{"compound": "cubic Ir1 P1 Ti1", "space_group": "#216", "method": "HSE", "calculated smallest direct gap [eV]": 2.16, "calculated band gap with SOC [eV]": 1.70}
{"compound": "monoclinic barium selenite", "space_group": "#11", "method": "HSE", "calculated smallest direct gap [eV]": 5.28, "calculated band gap with SOC [eV]": 5.28}
{"compound": "triclinic F6 Mg1 Mn4 O4", "space_group": "#1", "method": "HSE", "calculated smallest direct gap [eV]": 3.56}
{"compound": "monoclinic Ag2 Cd1 S1 Si1 Te3", "space_group": "#8", "method": "GW (G₀W₀@r2SCAN)", "calculated smallest direct gap [eV]": 1.41, "quasiparticle renormalization factor Z at the VBM": 0.77, "quasiparticle weight at the conduction band minimum": 0.79, "calculated band gap with SOC [eV]": 1.29, "calculated smallest direct gap including spin–orbit coupling (SOC) [eV]": 1.32}
{"compound": "Ti3Pt4Bi4", "space_group": "I-42m", "method": "HSE", "calculated smallest direct gap [eV]": 1.41, "calculated band gap with SOC [eV]": 0.65, "calculated smallest direct gap including spin–orbit coupling (SOC) [eV]": 1.30}
{"compound": "hexagonal Ga1 O1 Sb1 Sr1", "space_group": "#186", "method": "r²SCAN", "calculated smallest direct gap [eV]": 1.70, "calculated band gap with SOC [eV]": 1.19}
{"compound": "orthorhombic Hg3 K2 S8 Sn2", "space_group": "#41", "system": "r2SCAN+rVV10 optimized structure", "method": "DD-r2SCANH with spin-orbit coupling", "calculated smallest direct gap [eV]": 3.45}
{"compound": "RbCmPo2", "space_group": "R-3m", "method": "r2SCAN+rVV10", "calculated smallest direct gap [eV]": 1.50}
{"compound": "monoclinic ordered Hf0.25Ti0.75O2", "space_group": "#13", "method": "HSE", "calculated smallest direct gap [eV]": 4.60, "calculated band gap with SOC [eV]": 4.48, "crystallographic density Dx [g/cm³]": 5.85, "decomposition energy ΔEd (compound minus competing phases) [meV per atom]": 40}
{"compound": "tetragonal P2 Se2 Si1 Zn3", "space_group": "#115", "method": "HSE", "calculated smallest direct gap [eV]": 1.45, "calculated band gap with SOC [eV]": 1.37}
{"compound": "monoclinic C13H12F3NO2", "space_group": "#4", "method": "r2SCAN+rVV10", "calculated smallest direct gap [eV]": 3.66}
{"compound": "monoclinic C6H14AgClN2O4", "space_group": "#11", "method": "HSE", "calculated smallest direct gap [eV]": 6.12, "calculated band gap with SOC [eV]": 6.00}
{"compound": "tetragonal Ag1 N2 P1", "space_group": "#122", "method": "r2SCANh", "calculated smallest direct gap [eV]": 3.96, "crystallographic density Dx [g/cm³]": 6.32, "decomposition energy ΔEd (compound minus competing phases) [meV per atom]": 102}
{"compound": "trigonal As2 Lu1 O8 Rb3", "space_group": "#164", "method": "HSE", "calculated smallest direct gap [eV]": 5.82, "calculated band gap with SOC [eV]": 5.62}
{"compound": "cubic Au1 Ba1 Bi1 Sr1", "space_group": "#216", "method": "HSE", "calculated smallest direct gap [eV]": 1.16, "calculated band gap with SOC [eV]": 0.53, "calculated smallest direct gap including spin–orbit coupling (SOC) [eV]": 0.78}
{"compound": "tetragonal Cu1 P1 S4 Sr1", "space_group": "#82", "method": "HSE", "calculated smallest direct gap [eV]": 3.21, "calculated band gap with SOC [eV]": 3.14}
{"compound": "monoclinic As1 Cd1 O5 Sc1", "space_group": "#15", "method": "HSE", "calculated smallest direct gap [eV]": 3.80, "calculated band gap with SOC [eV]": 3.80}
{"compound": "triclinic C11H18N6", "space_group": "#2", "method": "HSE", "calculated smallest direct gap [eV]": 5.91, "calculated band gap with SOC [eV]": 5.85}
{"compound": "tetragonal Mg1 O2 V1", "space_group": "#123", "method": "r2SCAN+U", "calculated smallest direct gap [eV]": 2.23}
{"compound": "Mg2CoNpO6", "space_group": "R3", "method": "r2SCAN+U", "calculated smallest direct gap [eV]": 2.05, "calculated band gap with SOC [eV]": 1.83}
{"compound": "orthorhombic C8H6Br2N2S", "space_group": "#29", "method": "r2SCAN+rVV10", "calculated smallest direct gap [eV]": 2.34}
{"compound": "monoclinic Bi2 O2 Sr2 Te3", "space_group": "#12", "method": "GW (G₀W₀@r2SCAN)", "calculated smallest direct gap [eV]": 1.90, "quasiparticle renormalization factor Z at the VBM": 0.76, "quasiparticle weight at the conduction band minimum": 0.78, "calculated band gap with SOC [eV]": 1.14, "calculated smallest direct gap including spin–orbit coupling (SOC) [eV]": 1.14}
{"compound": "lammerite-β (copper(II) arsenate)", "method": "r²SCAN", "calculated smallest direct gap [eV]": 1.08}
{"compound": "rhombohedral ordered CdTe0.5S0.5", "space_group": "#160", "method": "HSE", "calculated smallest direct gap [eV]": 0.88, "calculated band gap with SOC [eV]": 0.59, "calculated smallest direct gap including spin–orbit coupling (SOC) [eV]": 0.59}
{"compound": "C16H14Ag4I5N", "space_group": "Pc", "method": "r2SCAN+rVV10", "calculated smallest direct gap [eV]": 1.25, "calculated band gap with SOC [eV]": 1.10}
{"compound": "trigonal Ac1 In1 O6 Pu1", "space_group": "#163", "method": "HSE", "calculated smallest direct gap [eV]": 2.71}
{"compound": "RbLiNpSe3", "space_group": "Cmcm", "method": "HSE", "calculated smallest direct gap [eV]": 1.98}
{"compound": "C17H10AgF5N4O2", "space_group": "P-1", "method": "HSE", "calculated smallest direct gap [eV]": 2.82, "calculated band gap with SOC [eV]": 2.80}
{"compound": "monoclinic Cl9 Cs3 In1 V2", "space_group": "#12", "method": "r2SCAN+U+rVV10", "calculated smallest direct gap [eV]": 0.21}
{"compound": "orthorhombic S8 Ta1 Tc1 W2", "space_group": "#63", "method": "HSE06+D3", "calculated smallest direct gap [eV]": 1.73, "calculated band gap with SOC [eV]": 1.00, "crystallographic density Dx [g/cm³]": 7.38, "decomposition energy ΔEd (compound minus competing phases) [meV per atom]": 1}
{"compound": "orthorhombic Cd1 O6 Pb1 U1", "space_group": "#51", "method": "HSE", "calculated smallest direct gap [eV]": 1.37}
{"compound": "rhombohedral ordered K0.8Na0.2I", "space_group": "#166", "method": "HSE", "calculated smallest direct gap [eV]": 4.91, "calculated band gap with SOC [eV]": 4.57, "calculated smallest direct gap including spin–orbit coupling (SOC) [eV]": 4.57}